First-principles data

* CeNi2Si2 in I4/mmm: r2SCAN magnetization M 0.10 μ_B/atom
* PdV2Se6 in C2/m: r²SCAN+rVV10 magnetization M 0.00 μ_B/atom
* GdPdGe in P-62m: MVS magnetization M 2.40 μ_B/atom
* Y5GaBi2 in Pnma: r²SCAN+rVV10 magnetization M 0.24 μ_B/atom
* VRh6Sb in P4/mmm: r2SCAN magnetization M 0.00 μ_B/atom
* YAg6F12 in R-3: r2SCAN magnetization M 0.16 μ_B/atom
* CaRhF6 in R-3m: HSE06 magnetization M 0.12 μ_B/atom
* AgZn2AlTe4 in I-42m: r2SCAN magnetization M 0.00 μ_B/atom
* Mg2Pd5Sb in Pbam: r2SCAN magnetization M 0.00 μ_B/atom
* V4GeC2Sb in P-6m2: r2SCAN magnetization M 0.13 μ_B/atom
* FeCo2Pt5 in Pbam: r2SCAN magnetization M 1.14 μ_B/atom
* Ti2Co3Mg2 in R3m: r2SCAN magnetization M 0.55 μ_B/atom